{"compound": "Pd8AuTe2", "space_group": "C2/m", "method": "r²SCAN", "average imaginary part of the interband relative permittivity (800–2500 nm)": 45}
{"compound": "IrGe(100)", "space_group": "Pnma", "system": "8.3 Å film", "method": "SOGGA", "average DOS within approximately ±0.2 eV of the Fermi level [states/eV per atom]": 0.703}
{"compound": "CoMn2NbO6", "space_group": "P1", "method": "r²SCAN", "remark": "doubtful: it includes the strain energy of another functional's geometry", "E_f [eV per atom]": -2.16}
{"compound": "LaGaSn", "space_group": "Cc", "method": "r²SCAN", "ε2^inter(3 eV)": 19, "ε2^inter(5 eV)": 9.2}
{"compound": "lanthanum chromium oxide", "space_group": "Imma", "method": "r2SCAN+U", "magnetic moment [μ_B/atom]": 0.00}
{"compound": "Li4BeCl6", "space_group": "Cc", "method": "r²SCAN", "hull distance [meV/atom]": 12, "crystal binding energy relative to isolated atoms [eV per atom]": 3.58, "mass per unit volume [g cm⁻³]": 1.86}
{"compound": "K2MgAu2", "space_group": "Immm", "method": "r2SCAN+rVV10, from the optical spectrum", "plasma frequency ωp of the free electrons [eV]": 5.13}
{"compound": "NaMn2Mo2O10H3", "space_group": "C2/m", "method": "r2SCAN+U", "Mn 3d electron count per atom (filled states)": 5.1, "DOS-weighted average of E − E_VBM over occupied Mn 3d states [eV]": -2.43, "Mo 4d electron count per atom (filled states)": 3.4, "DOS-weighted average of E − E_VBM over occupied Mo 4d states [eV]": -5.37, "O 2p electron count per atom (filled states)": 4.9, "DOS-weighted average of E − E_VBM over occupied O 2p states [eV]": -3.96}
{"compound": "PtCu2", "space_group": "P-3m1", "method": "HSE06", "average DOS within approximately ±0.2 eV of the Fermi level [states/eV per atom]": 0.246, "average Fermi velocity [10⁵ m/s]": 11.59}
{"compound": "Ba4Tl3InBi2As2", "space_group": "Cm", "method": "PBEsol+D3(BJ)", "hole effective mass (harmonic mean over directions) [mₑ]": 0.511}
{"compound": "AgPbF6", "space_group": "P-1", "method": "HSE06", "largest sphere-integrated Ag moment magnitude [μB]": 0.65}
{"compound": "La12ScAl3", "space_group": "P4/mmm", "method": "r²SCAN", "La 5d electron count per atom (filled states)": 2.4, "centroid of the occupied La 5d PDOS (EF = 0) [eV]": -1.02, "La 4f electron count per atom (filled states)": 0.1, "centroid of the occupied La 4f PDOS (EF = 0) [eV]": -0.71, "Sc 3d electron count per atom (filled states)": 1.5, "centroid of the occupied Sc 3d PDOS (EF = 0) [eV]": -0.68}
{"compound": "Ga2CrVO6(11-20)", "space_group": "R3", "system": "O termination above 2 O", "method": "r2SCAN+U", "surface energy averaged over both terminations [J m⁻²]": 1.75, "occupied surface-state energy referenced to the valence band top [eV]": 0.65, "tensile surface stress averaged over both faces and all in-plane directions [N/m]": 1.3}
{"compound": "AlCrTiO6", "space_group": "P4_2nm", "method": "r2SCAN+U", "spontaneous magnetization [T]": 0.14, "spin polarisation at the Fermi level [%]": 100}
{"compound": "Heusler Cu2HfAl", "space_group": "Fm-3m", "method": "r²SCAN", "resistivity ρ at 300 K [micro-ohm cm]": 13.0}
{"compound": "chalcopyrite cadmium tin diphosphide", "space_group": "I-42d", "method": "r2SCAN+rVV10", "E_f [eV per atom]": -0.16, "expt.": "formation enthalpy = -89.8 kJ/mol"}
{"compound": "MnNbSe4", "space_group": "C2/m", "method": "r2SCAN with spin–orbit coupling", "spin magnetization [T]": 0.34}
{"compound": "Mo3B", "space_group": "Cmcm", "method": "r²SCAN", "R(450 nm) [%]": 56, "R(550 nm) [%]": 58, "R(633 nm) [%]": 60, "R(650 nm) [%]": 60}
{"compound": "Sr5Ga6O14", "space_group": "P2_1/c", "system": "p-type conduction", "method": "HSE06 with spin–orbit coupling", "remark": "The holes are so heavy that they may hop rather than move in bands, which the calculation assumes", "Seebeck coefficient at 600 K and a carrier concentration of 1e+18 cm⁻³ [μV/K]": 769, "Seebeck coefficient at 600 K and a carrier concentration of 1e+19 cm⁻³ [μV/K]": 571, "Seebeck coefficient at 600 K and a carrier concentration of 1e+20 cm⁻³ [μV/K]": 372, "Seebeck coefficient at 600 K and a carrier concentration of 1e+21 cm⁻³ [μV/K]": 170}
{"compound": "Sr3Sn4Sb", "space_group": "I4/mcm", "method": "r²SCAN", "σ_abs/V for a small spherical nanoparticle in water at λ = 400–700 nm [μm²/μm³]": 16, "σ_abs/V for a small spherical nanoparticle in water at λ = 700–1350 nm [μm²/μm³]": 4.3}
{"compound": "C5H7N3", "space_group": "P2_12_12_1", "method": "r2SCAN+rVV10", "C 2p electron count per atom (filled states)": 2.7, "DOS-weighted average of E − E_VBM over occupied C 2p states [eV]": -5.61, "H 1s electron count per atom (filled states)": 0.6, "DOS-weighted average of E − E_VBM over occupied H 1s states [eV]": -7.15, "N 2p electron count per atom (filled states)": 4.0, "DOS-weighted average of E − E_VBM over occupied N 2p states [eV]": -5.29}
{"compound": "Sc3CS2(011)", "space_group": "Immm", "system": "Sc termination above C", "method": "r²SCAN", "work function [eV]": 3.11}
{"compound": "KPaSb2", "space_group": "R-3m", "method": "r2SCAN+rVV10", "ab-plane effective electron mass [mₑ]": 16, "c-axis electron effective mass [mₑ]": 6.2}
{"compound": "NiPd3Zn", "space_group": "C2/m", "method": "r²SCAN", "EFG Vzz (Ni) [×10²¹ V/m²]": 1.69, "EFG asymmetry (Ni)": 0.05, "absolute value of eQV_zz/h at the nickel nucleus [MHz]": 6.61, "frequency of the uppermost Ni NQR line [MHz]": 3.31, "EFG Vzz (Zn) [×10²¹ V/m²]": 2.04, "EFG asymmetry (Zn)": 0.47}